DFT results

In4Al2AsPSb4 (space group C2), at 1 GPa by MN12-SX -> calculated band gap 0.47 eV
K2ZnGeBr6 (space group R3) by r²SCAN+rVV10 -> calculated band gap 2.99 eV
rubidium lead thorium telluride (Rb2PbTh2Te6) (space group C2/m) by HSE -> calculated band gap 2.47 eV
Ga2Ge2SeS (space group R3m) by HSE -> calculated band gap 0.94 eV
PbZrO3 (PZO) (space group Amm2) by r²SCANh -> calculated band gap 3.77 eV
silver lead bromide (AgPb2Br5) (space group C2/c) by optB86b-vdW -> calculated band gap 1.91 eV
SrLa2Mn2O7 (space group I4mm) by HSE -> calculated band gap 0.00 eV
CsLiHgTe2 (space group I-4m2) by HSE -> calculated band gap 1.53 eV
Ba2Bi2O5 (space group P21/c) by GW (G0W0@r²SCAN) -> calculated band gap 3.35 eV
intermetallic Sc3Rh2Pt (space group P4/mmm), -3% biaxial strain in the (001) plane by r²SCAN -> calculated band gap 0.00 eV
cesium terbium cadmium selenide (CsTbCdSe3) (space group Cmcm) by GGA-PBEsol (remark: 4f levels left out) -> calculated band gap 2.05 eV [measured: band gap 2.6 eV (single crystal, (001) face)]
Tl3Ge2Cl7 (space group I4/mmm) by HSE -> calculated band gap 1.70 eV
Ge13C (space group I-4m2), -1% biaxial strain in the (001) plane by HISS (remark: doubtful) -> calculated band gap 0.34 eV
CdSe (cadmium selenide) (space group R3m) by WC -> calculated band gap 0.43 eV [measured: CdSe (hexagonal, P63mc): band gap 1.7 eV]
hcp nickel by r²SCAN -> calculated band gap 0.00 eV [measured: Ni (phase not stated): band gap 0 eV (a metal, no gap)]
CrCl2F (space group Immm) by HSE -> calculated band gap 3.73 eV
Ba6S5Te (space group C2/m), +6.75% shear strain between [001] and [010] by r²SCAN -> calculated band gap 2.22 eV
cesium thallium silver bromide (CsTlAg2Br4) (space group I222) by HSE -> calculated band gap 3.08 eV
intermetallic Ba2PdSn (space group R3m) by HSE -> calculated band gap 0.00 eV
SiGe5O12 (space group Cm), at 4.5 GPa by r²SCAN -> calculated band gap 4.26 eV
rubidium lithium zinc bromide (RbLiZnBr4) (space group P21/m) by HSE -> calculated band gap 4.75 eV
C14H7NaO8 (space group P-1) by r²SCAN+rVV10 -> calculated band gap 2.08 eV
zirconium ruthenium antimonide (ZrRu2Sb) (space group P4/mmm) by HSE -> calculated band gap 0.00 eV
Tl2SnSb2Se6 (space group P-3) by an optimally tuned hybrid with spin-orbit coupling -> calculated band gap 1.12 eV
K2C3O5N4 (space group P21/c) by HSE -> calculated band gap 2.66 eV
Rb2NpIr3O12 (space group R-3m) by HSE -> calculated band gap 0.00 eV
indium gallium sulfide (In3GaS4) (space group Cm), +1% biaxial strain in the (100) plane by rev-vdW-DF2 -> calculated band gap 0.48 eV
gold zirconium phosphide (Au2ZrP2) (space group P-3m1) by HSE -> calculated band gap 0.00 eV
Ca3SiBr2 (space group Immm) by r²SCAN+rVV10 -> calculated band gap 0.27 eV
strontium nickel cobalt fluoride (SrNiCo2F8) (space group P2/m) by r²SCAN+U -> calculated band gap 4.00 eV
CuAl5 (space group C2/m) by HSE12s -> calculated band gap 0.00 eV
Ca4Cd4SiGe3 (space group I4mm) by HISS+SOC -> calculated band gap 0.00 eV